Q: What does PET-OMat-S (machine-learned potential) give for MoLi₂F₆ (No. 149)?
A: The conventional cell volume (Z = 1) is 107.0 Å³.

Task: estimate the DFT-LDA result for TlBiS2 (R-3m).
Answer: cell volume V (hexagonal axes) 303.5 Å³ and number of atoms in the cell 12